Computed values

crystal; symmetry; theory; result
chalcopyrite copper indium diselenide; -; HSE06+D3; "volume of the conventional unit cell 379.7 Å³; number of formula units Z 4; volume per atom 23.73 Å³"
barium tetrafluorostannate (BaSnF4); Amm2, #38; r2SCAN meta-GGA; "unit-cell volume 229.1 Å³; number of formula units Z 2; volume per atom 19.09 Å³"
Ag1 Cl6 Cs1 Ge2; P4/mmm, #123; MACE-MPA-0 (machine-learned potential); "unit-cell volume 284.2 Å³; number of atoms in the cell 10"
Np1 P1 S4; I4_1/acd, #142; r2SCAN meta-GGA; "unit-cell volume 2325 Å³; number of atoms in the cell 96"
Bi2 Co1 Ti6; P-62m, #189; r2SCAN meta-GGA; "unit-cell volume (9 atoms) 165.0 Å³; volume per atom 18.33 Å³"
Au1 Nb3 Ta1; Cm, #8; GGA-PBEsol; "volume of the conventional unit cell 174.7 Å³; number of atoms in the cell 10"
Nb5 Ta1 V4; Amm2, #38; r2SCAN meta-GGA; cell volume V (20 atoms) 323.5 Å³
Ag2 Cl6 Rb1 Y1; R-3, #148; r2SCAN meta-GGA; "cell volume V (hexagonal axes) 949.2 Å³; number of formula units Z 3"